Simulation summary

According to DFT (r2SCAN), AuTi3N2 [P63/mmc] has a unit cell volume of 145.1 Å³, a number of formula units Z of 2 and a volume per atom of 12.09 Å³.
According to r²SCAN+rVV10, IrLa6S5 [C2/m, #12] has a volume of the unit cell of 616.8 Å³ and a number of formula units Z of 2.
At the DFT (r2SCAN) level, Ba16Zn8OsW7O48 [Fm-3m] shows a unit-cell volume of 4288 Å³ and a number of atoms in the cell of 320.
At the DFT (PBEsol) level, Sc2InN3 [C2/m] shows a volume of the unit cell of 278.5 Å³ and a number of atoms in the cell of 24.
At the DFT (r2SCAN) level, HfCrN2 [P4/mmm] shows a cell volume of 42.28 Å³ and a number of formula units Z of 1.
At the DFT (PBEsol) level, Ag2AuBa3Mg6Pt3 [Fmm2, #42] shows a unit cell volume (60 atoms) of 1417 Å³ and a volume per atom of 23.62 Å³.
At the EAM (force field) level, Al5Mo [R-3c, #167] shows a volume of the unit cell (hexagonal axes) of 613.5 Å³ and a number of atoms in the cell of 36.
At the r²SCANh level, Be4MgN4Zn [P2/m, #10] shows a cell volume V (10 atoms) of 75.70 Å³.
At the DFT (PBEsol) level, Ag2In2Sn [P4/mbm, #127] shows a unit cell volume (Z = 2) of 217.5 Å³ and a volume per atom of 21.75 Å³.
According to SevenNet-l3i5 (machine-learned potential), TaNiAl6 [C2] (remark: doubtful: it relaxed to a cell whose proportions differ from the given one's by over 8%) has a unit cell volume (Z = 6) of 731.6 Å³ and a volume per atom of 15.24 Å³.
According to DFT (PBE), WTe2CrO12 [Pmm2] (remark: doubtful) has a unit cell volume (16 atoms) of 218.0 Å³ and a volume per atom of 13.62 Å³.
According to PBE+D4, BiCu2SbTe4 [P21/m, #11] has a unit-cell volume of 468.4 Å³, a number of atoms in the cell of 16 and a volume per atom of 29.28 Å³.